Simulation summary

* CuMn2LiP2 [P4_222]: r2SCAN meta-GGA cell volume V (Z = 2) 182.5 Å³
* VHf3Te8 [R-3m]: r2SCAN+D3(BJ) cell volume V (hexagonal axes) 1078 Å³, number of formula units Z 3
* Ag7ZnPt [Imm2]: HISS cell volume V 305.1 Å³, number of formula units Z 2
* xenotime-type LuPO4: LAK cell volume V (Z = 4) 279.4 Å³
* ZnAgAu2 [Cmmm]: r2SCAN meta-GGA cell volume V 133.2 Å³, number of formula units Z 2, volume per atom 16.65 Å³
* SrNaSb [P6_3/mmc]: MACE-MPA-0 (machine-learned potential) cell volume V (Z = 2) 188.2 Å³
* CuAgF5 [C2/c]: r2SCAN meta-GGA cell volume V 369.6 Å³, number of atoms in the cell 28, volume per atom 13.20 Å³
* Lu2CsBr7 [Cmmm]: HSE06 hybrid DFT cell volume V (Z = 2) 707.1 Å³
* NiRbCsBr5 [Imm2]: DFT (PBEsol) cell volume V 546.9 Å³, number of formula units Z 2
* delafossite CuLaO2 [R-3m]: optB88-vdW cell volume V (hexagonal axes, Z = 3) 222.4 Å³, volume per atom 18.54 Å³
* SrAl2O4 [P21]: r2SCAN+D3 cell volume V (Z = 4) 378.6 Å³, volume per atom 13.52 Å³
* tetragonal double perovskite WCdSr2O6: r2SCAN meta-GGA cell volume V (20 atoms) 272.8 Å³, volume per atom 13.64 Å³
* NiCaC2 [Amm2]: HSE03 cell volume V (Z = 2) 99.79 Å³, volume per atom 12.47 Å³
* Ga2In2N3As [Pm]: GFN1-xTB (tight binding) cell volume V 135.7 Å³, number of atoms in the cell 8, volume per atom 16.96 Å³
* ZnSiAsP [I2_12_12_1]: HSE06 hybrid DFT cell volume V 325.3 Å³, number of atoms in the cell 16, volume per atom 20.33 Å³
* MoHf3N4 [C2/m]: SOGGA cell volume V (16 atoms) 174.0 Å³
* Ge3N4 [I-43d]: DFT (PBE) cell volume V 325.3 Å³, number of formula units Z 4
* Bi2CuAg5 [Pm]: PET-MAD-S 1.6 (machine-learned potential) cell volume V (Z = 1) 159.3 Å³
* CoAgCsTe2 [Cccm]: r2SCAN+rVV10 cell volume V 614.4 Å³, number of atoms in the cell 20
* Au3VO4 [C2/c]: PBE+U cell volume V (Z = 4) 603.2 Å³
* PtPd5 [P-6m2]: r2SCAN meta-GGA cell volume V (6 atoms) 90.48 Å³
* PtMo [P2_1/m]: r2SCAN meta-GGA cell volume V (4 atoms) 61.42 Å³
* CrTe [Fm-3m]: DFT (PBE) cell volume V 187.3 Å³, number of formula units Z 4, volume per atom 23.42 Å³
* Ni3Fe [I4/mmm]: DFT (PBEsol) cell volume V (Z = 2) 84.74 Å³